First-principles data

Within DFT-r2SCAN, KY(TeO3)2 (Pnma, no. 62) is found to have a cell volume V (Z = 4) of 704.4 Å³.
Within DFT-PBE, diamond-cubic Ge (Fd-3m) is found to have a cell volume V of 191.7 Å³ and a number of atoms in the cell of 8.
MgCd2HgTe4 (Cm, no. 8) was studied in DFT-PBEsol, where its volume of the unit cell equals 542.3 Å³, its number of atoms in the cell equals 16 and its volume per atom equals 33.89 Å³.
Within DFT-r2SCAN, Cs2SbAs2 (Fmmm, no. 69) is found to have a unit cell volume of 1746 Å³, a number of atoms in the cell of 40 and a volume per atom of 43.65 Å³.
Within DFT-r2SCAN, Ta5AlB2 (I4/mcm, no. 140) is found to have a cell volume V of 460.5 Å³ and a number of atoms in the cell of 32.
Within PET-OMAD-S (machine-learned potential), K2SrCr2O8 (R-3m, no. 166) is found to have a unit cell volume (hexagonal axes) of 574.2 Å³ and a number of formula units Z of 3.
LaAlSi2 (P-3m1, no. 164) was studied in DFT-r2SCAN, where its volume of the conventional unit cell equals 173.9 Å³ and its number of atoms in the cell equals 8.
Al4Sb3P (P-43m, no. 215) was studied in PET-OMAD-S (machine-learned potential), where its unit cell volume equals 213.5 Å³, its number of formula units Z equals 1 and its volume per atom equals 26.68 Å³.
VMn3Co4 (Im-3m, no. 229) was studied in DFT-r2SCAN, where its conventional cell volume (Z = 2) equals 190.2 Å³.
WMoIrRu (Pmmm, no. 47) was studied in DFT-r2SCAN, where its unit cell volume equals 58.91 Å³, its number of formula units Z equals 1 and its volume per atom equals 14.73 Å³.
Within DFT (LDA), LiAg3Sr4As4 (I-42m, no. 121) is found to have a volume of the conventional unit cell of 542.7 Å³ and a number of atoms in the cell of 24.
Within AM05, D022 ZrAl3 (I4/mmm) is found to have a cell volume V (Z = 2) of 137.8 Å³.